* Ba₄InO (I4₁/a, No. 88): HSE06 hybrid DFT computed band gap 0.0 eV